Computed values

[the Boltzmann equation for a metal (r2SCAN, scaled by Ziman's formula, with PBEsol's spin-orbit correction)] VW2C2 (R-3m, #166): r2SCAN Ziman electron-phonon resistivity at 77 K, SOC-corrected where applicable = 5.87 μΩ cm